r2SCAN meta-GGA gives CaCd₂As₂ [P3̄m1] an electron Frohlich coupling of 0.271, an electron polaron binding of 7.0 meV, an electron polaron mass of 0.086 m_e, a hole Frohlich coupling of 0.500, a hole polaron binding of 13 meV and a hole polaron mass of 0.34 m_e. r2SCAN meta-GGA gives Ca₄HoO(BO₃)₃ [Cm] an electron Frohlich coupling of 2.89, an electron polaron binding of 185 meV, an electron polaron mass of 1.2 m_e, a hole Frohlich coupling of 6.74 and a mean longitudinal polar phonon of 61 meV. r2SCAN meta-GGA predicts that CaSeO₄ (calcium selenate) [I4₁/a] has an electron Frohlich coupling of 2.65, an electron polaron binding of 151 meV, an electron polaron mass of 0.95 m_e, a hole Frohlich coupling of 10.9 and a mean longitudinal polar phonon of 55 meV. r2SCAN+rVV10 and r2SCAN gives Ba4Ag4Si2Te9 [Pbam] an electron Frohlich coupling of 0.835, an electron polaron binding of 12 meV, an electron polaron mass of 0.40 m_e, a hole Frohlich coupling of 0.767, a hole polaron binding of 11 meV and a hole polaron mass of 0.35 m_e. r2SCAN+rVV10 and r2SCAN predicts that CsSCN (cesium thiocyanate) [Pnma] has an electron Frohlich coupling of 4.47, an electron polaron binding of 90 meV, an electron polaron mass of 3.4 m_e, a hole Frohlich coupling of 11.6 and a mean longitudinal polar phonon of 19 meV. r2SCAN+rVV10 and r2SCAN predicts that KBaPS₄ [Pnma] has an electron Frohlich coupling of 3.23, an electron polaron binding of 75 meV, an electron polaron mass of 1.6 m_e and a mean longitudinal polar phonon of 22 meV. r2SCAN meta-GGA predicts that CaSc₂TiO₆ [R3] has an electron Frohlich coupling of 7.04, a hole Frohlich coupling of 3.87, a hole polaron binding of 343 meV and a mean longitudinal polar phonon of 84 meV. r2SCAN meta-GGA gives BaB4S7 [Pmn21] an electron Frohlich coupling of 1.44, an electron polaron binding of 42 meV, an electron polaron mass of 1.0 m_e, a hole Frohlich coupling of 1.43, a hole polaron binding of 42 meV and a hole polaron mass of 0.95 m_e. r2SCAN meta-GGA predicts that SrAlB₃O₇ [Cmme] has an electron Frohlich coupling of 2.55, an electron polaron binding of 233 meV, an electron polaron mass of 1.3 m_e, a hole Frohlich coupling of 4.21, a hole polaron binding of 396 meV and a mean longitudinal polar phonon of 88 meV. r2SCAN meta-GGA predicts that CaBe2N2 [I4/mcm] has an electron Frohlich coupling of 1.47, an electron polaron binding of 103 meV, an electron polaron mass of 0.70 m_e, a hole Frohlich coupling of 4.06, a hole polaron binding of 283 meV and a mean longitudinal polar phonon of 67 meV. r2SCAN+rVV10 and r2SCAN predicts that SnGe3S4 [Pm] has an electron Frohlich coupling of 0.613, an electron polaron binding of 21 meV, an electron polaron mass of 0.56 m_e, a hole Frohlich coupling of 0.731, a hole polaron binding of 25 meV and a hole polaron mass of 0.76 m_e. r2SCAN+rVV10 and r2SCAN predicts that Mg₂TeSe [Cm] has an electron Frohlich coupling of 0.617, an electron polaron binding of 24 meV, an electron polaron mass of 0.23 m_e, a hole Frohlich coupling of 1.50, a hole polaron binding of 60 meV and a hole polaron mass of 1.2 m_e. r2SCAN meta-GGA predicts that LiScS₂ [R3̄m] has an electron Frohlich coupling of 1.52, an electron polaron binding of 77 meV, an electron polaron mass of 0.83 m_e and a mean longitudinal polar phonon of 50 meV. r2SCAN meta-GGA gives kuksite (Pb₃Zn₃(TeO₆)(PO₄)₂) an electron Frohlich coupling of 3.30, an electron polaron binding of 127 meV, an electron polaron mass of 1.0 m_e, a hole Frohlich coupling of 8.28 and a mean longitudinal polar phonon of 37 meV. r2SCAN+rVV10 and r2SCAN gives Ba₂GeTe₂F₂ [P4̄m2] an electron Frohlich coupling of 1.50, an electron polaron binding of 33 meV, an electron polaron mass of 0.42 m_e, a hole Frohlich coupling of 2.30, a hole polaron binding of 52 meV and a hole polaron mass of 1.2 m_e. r2SCAN meta-GGA gives Dy3CuGeS7 [P63] an electron Frohlich coupling of 1.35, an electron polaron binding of 43 meV, an electron polaron mass of 0.91 m_e, a hole Frohlich coupling of 1.67, a hole polaron binding of 52 meV and a hole polaron mass of 1.4 m_e. r2SCAN+rVV10 and r2SCAN predicts that Sr2ZnSb2 [Cmc21] has an electron Frohlich coupling of 0.603, an electron polaron binding of 12 meV, an electron polaron mass of 0.33 m_e, a hole Frohlich coupling of 0.574, a hole polaron binding of 11 meV and a hole polaron mass of 0.31 m_e. r2SCAN meta-GGA predicts that P₂O₅ (phosphorus(V) oxide) [Fdd2] has an electron Frohlich coupling of 1.77, an electron polaron binding of 174 meV, an electron polaron mass of 0.76 m_e, a hole Frohlich coupling of 6.80 and a mean longitudinal polar phonon of 96 meV. r2SCAN meta-GGA predicts that ZnAlPSe [R3m] has an electron Frohlich coupling of 0.461, an electron polaron binding of 19 meV, an electron polaron mass of 0.40 m_e, a hole Frohlich coupling of 0.589, a hole polaron binding of 25 meV and a hole polaron mass of 0.68 m_e. r2SCAN+rVV10 and r2SCAN predicts that NbOI3 [C2] has an electron Frohlich coupling of 1.87, an electron polaron binding of 88 meV, a hole Frohlich coupling of 1.12, a hole polaron binding of 47 meV and a hole polaron mass of 1.4 m_e. r2SCAN meta-GGA gives Ba₃Bi₂TeO₉ [P3̄c1] an electron Frohlich coupling of 2.25, an electron polaron binding of 117 meV, an electron polaron mass of 0.89 m_e, a hole Frohlich coupling of 3.41, a hole polaron binding of 183 meV and a mean longitudinal polar phonon of 51 meV. r2SCAN meta-GGA predicts that LaP₃O₉ (lanthanum metaphosphate) [C222₁] has an electron Frohlich coupling of 16.5 and a mean longitudinal polar phonon of 57 meV. r2SCAN meta-GGA gives Ca₂OTe [P4/nmm] an electron Frohlich coupling of 1.50, an electron polaron binding of 59 meV, an electron polaron mass of 0.49 m_e, a hole Frohlich coupling of 2.53, a hole polaron binding of 102 meV and a mean longitudinal polar phonon of 39 meV. r2SCAN meta-GGA gives ZrTiO₄ (zirconium titanate) [P2₁2₁2] an electron Frohlich coupling of 4.58, an electron polaron binding of 407 meV, an electron polaron mass of 18 m_e and a mean longitudinal polar phonon of 83 meV.